Simulation summary

At the LAK level, TiAl3N4 in P-43m, #215 shows a unit cell volume (Z = 1) of 88.54 Å³.
At the r²SCAN level, Th3Pd2Si4 in C2/m, #12 shows a volume of the unit cell (Z = 2) of 379.1 Å³.
At the B3LYP level, Bi2Ge3O9 in P63/m, #176 shows a volume of the conventional unit cell (Z = 2) of 450.0 Å³.
At the r²SCAN level, LaScNi2Sn2 in P-3m1, #164 shows a cell volume (6 atoms) of 125.6 Å³ and a volume per atom of 20.94 Å³.
According to vdW-DF, orthorhombic LaTaO4 has a unit cell volume (Z = 4) of 345.4 Å³.
At the PBE level, marshite (CuI) shows a volume of the conventional unit cell of 228.0 Å³ and a number of formula units Z of 4.
According to PBEsol, AlGaNAs in P3m1 has a conventional cell volume (Z = 2) of 130.1 Å³.
At the HSE06 level, Li2HfN2 in P-3m1, #164 shows a conventional cell volume (Z = 1) of 49.30 Å³.
At the PET-OMat-S (machine-learned potential) level, Hg5Zn3S7Se in P3m1 shows a volume of the unit cell of 396.3 Å³ and a number of formula units Z of 1.
According to r²SCAN, CaIrSi3 in I4mm, #107 has a volume of the conventional unit cell (10 atoms) of 172.8 Å³ and a volume per atom of 17.28 Å³.
At the WC level, Cs2K2ZnP2 in R-3m shows a unit cell volume (hexagonal axes, Z = 3) of 782.1 Å³ and a volume per atom of 37.24 Å³.
At the PET-MAD-S 1.6+D3(BJ) (machine-learned potential) level, spinel MgGa2O4 in Fd-3m, #227 shows a cell volume of 575.7 Å³, a number of atoms in the cell of 56 and a volume per atom of 10.28 Å³.
According to LDA+U, rutile HfO2 in P42/mnm, #136 has a conventional cell volume of 72.56 Å³ and a number of atoms in the cell of 6.
At the SevenNet-l3i5 (machine-learned potential) level, Ca2ZrO4 in Pbam, #55 shows a cell volume V of 191.5 Å³ and a number of formula units Z of 2.
At the WC level, cubic SrTiO3 in Pm-3m shows a unit cell volume of 59.29 Å³ and a number of atoms in the cell of 5.
At the r2SCAN0 level, Y8GeSi7O28 in Cm shows a cell volume (88 atoms) of 1143 Å³ and a volume per atom of 12.99 Å³.
At the PET-OMat-S (machine-learned potential) level, ordered K0.5Na0.5ZnSb in P-3m1, #164 shows a cell volume V (6 atoms) of 177.1 Å³.
At the PET-OMat-S (machine-learned potential) level, La2Ni3Ge in R-3m, #166 shows a unit cell volume (hexagonal axes, Z = 3) of 316.8 Å³.
According to PBEsol, KCdSb in P4/nmm, #129 has a volume of the unit cell (6 atoms) of 186.9 Å³.
At the PBE level, Rh2Bi3Sb3 in R-3, #148 shows a conventional cell volume (hexagonal axes) of 1320 Å³, a number of formula units Z of 6 and a volume per atom of 27.49 Å³.
At the LDA level, inverse Heusler Mn2CoSi in F-43m, #216 shows a unit cell volume of 166.6 Å³, a number of formula units Z of 4 and a volume per atom of 10.41 Å³.
According to r2SCAN+rVV10, Nb2Mo2Cr6CoNi in P2/m has a cell volume V (Z = 1) of 154.8 Å³.
According to r²SCAN, Mg6Ag2Ga in Immm, #71 has a volume of the conventional unit cell of 736.9 Å³, a number of formula units Z of 4 and a volume per atom of 20.47 Å³.
At the GFN1-xTB (tight binding) level, In5NP4 in R3m, #160 shows a cell volume V (hexagonal axes) of 744.3 Å³, a number of atoms in the cell of 30 and a volume per atom of 24.81 Å³.
According to MACE-MPA-0 (machine-learned potential), LaHO2 in P21/m, #11 has a unit-cell volume of 109.9 Å³ and a number of atoms in the cell of 8.
According to r2SCAN+rVV10, AgPtAsS2 in Cmc21, #36 has a unit cell volume of 382.8 Å³ and a number of formula units Z of 4.
At the PBE+U level, ordered Rb0.5K3.5MnO3 in C2/m, #12 shows a unit-cell volume of 745.9 Å³ and a number of atoms in the cell of 32.
At the PBEsol level, MgZnF4 in I41md shows a cell volume V of 270.8 Å³, a number of formula units Z of 4 and a volume per atom of 11.28 Å³.
At the r²SCAN level, Ag2CuAsSe4 in I-4, #82 shows a unit cell volume (Z = 2) of 389.4 Å³ and a volume per atom of 24.34 Å³.
At the r²SCAN level, EuAg3MgIr3(SO4)8 in C2/m shows a conventional cell volume (Z = 2) of 1209 Å³.
At the PBEsol level, orthorhombic InS in Pnnm shows a cell volume (Z = 4) of 184.7 Å³ and a volume per atom of 23.08 Å³.
According to LDA, hcp Cd has a volume of the conventional unit cell of 40.87 Å³ and a number of atoms in the cell of 2.